Simulation summary

Q: What does PET-OMAD-S+D3(BJ) (machine-learned potential) give for Hg2Zn3SeTe4 (R3m)?
A: The volume of the conventional unit cell (hexagonal axes) is 851.5 Å³, the number of formula units Z is 3 and the volume per atom is 28.38 Å³.

Q: What does TM give for Hf4AlN2Te (P-6m2)?
A: The unit cell volume (8 atoms) is 127.9 Å³.

Task: estimate the PBEsol result for Bi3NbO7 (C2221).
Answer: unit cell volume 646.3 Å³ and number of formula units Z 4

Q: What does r2SCANh give for Bi7O5F11 (C2)?
A: The cell volume is 681.3 Å³ and the number of atoms in the cell is 46.

Q: What does r²SCAN give for In6TeO12 (R-3)?
A: The cell volume V (hexagonal axes, 57 atoms) is 701.7 Å³.

Q: What does LDA give for LiScRhSb (F-43m)?
A: The unit cell volume is 250.8 Å³, the number of formula units Z is 4 and the volume per atom is 15.68 Å³.

Q: What does r2SCAN+rVV10 give for Tl2Np2TiS6 (C2/m)?
A: The cell volume (Z = 2) is 580.8 Å³.

Task: estimate the r²SCAN result for monoclinic sodium hexafluoroferrate.
Answer: unit cell volume (20 atoms) 246.2 Å³